Simulation summary

Calculations on tetragonal Zr₂TaRh (P4/mmm, no. 123) with r²SCAN yield a quadrupole coupling size (Ta) of 2009 MHz, a highest NQR line (Ta) of 430 MHz, a field gradient Vzz (Rh) of -5.83 ×10²¹ V/m² and a field gradient's asymmetry (Rh) of 0.00.
With r2SCAN+rVV10, we obtain for orthorhombic LiAlS₃O₆Cl₄ (Pnma, no. 62) a quadrupole coupling size (Al) of 1.56 MHz and a highest NQR line (Al) of 0.453 MHz.
With r²SCAN, we obtain for trigonal CuInS₂ (P3m1, no. 156) a quadrupole coupling size (In) of 224 MHz and a highest NQR line (In) of 37.3 MHz.
Calculations on monoclinic Al₂Ge₂O₇ (P2₁/c, no. 14) with r²SCAN yield a quadrupole coupling size (Ge) of 38.8 MHz and a highest NQR line (Ge) of 6.15 MHz.
With r²SCAN, we obtain for monoclinic Ti₈GeSb₂ (C2/m, no. 12) a quadrupole coupling size (Sb) of 55.2 MHz and a highest NQR line (Sb) of 15.3 MHz.
Calculations on tetragonal Mn₂NiRhN (P4/mmm, no. 123) with r²SCAN yield a quadrupole coupling size (N) of 1.18 MHz and a highest NQR line (N) of 0.888 MHz.
Calculations on NbSbF10 (P-1) with r2SCAN+rVV10 yield a quadrupole coupling size (Sb) of 121 MHz and a highest NQR line (Sb) of 33.6 MHz.
Calculations on trigonal RbMnScF₆ (P312, no. 149) with r2SCAN+U yield a quadrupole coupling size (Mn) of 12.9 MHz, a highest NQR line (Mn) of 3.88 MHz, a field gradient Vzz (Sc) of 0.88 ×10²¹ V/m², a field gradient's asymmetry (Sc) of 0.00, a quadrupole coupling size (Sc) of 4.66 MHz and a highest NQR line (Sc) of 1.00 MHz.
With r²SCAN, we obtain for K2TcO2F4 (C2/m) a quadrupole coupling size (Tc) of 114 MHz, a highest NQR line (Tc) of 19.0 MHz, a field gradient Vzz (O) of -7.47 ×10²¹ V/m², a field gradient's asymmetry (O) of 0.01, a quadrupole coupling size (O) of 4.62 MHz and a highest NQR line (O) of 1.39 MHz.
Calculations on tetragonal Rb₂TcCl₅F (I4mm, no. 107) with r2SCAN+rVV10 yield a quadrupole coupling size (Tc) of 14.4 MHz, a highest NQR line (Tc) of 2.39 MHz, a field gradient Vzz (F) of 10.8 ×10²¹ V/m² and a field gradient's asymmetry (F) of 0.00.
With r²SCAN, we obtain for hexagonal SrIr₃Cu₂ (P6/mmm, no. 191) a quadrupole coupling size (Cu) of 23.8 MHz and a highest NQR line (Cu) of 11.9 MHz.
With r2SCAN+rVV10, we obtain for orthorhombic BaCeCuSe₃ (Cmcm, no. 63) a quadrupole coupling size (Cu) of 7.95 MHz and a highest NQR line (Cu) of 4.01 MHz.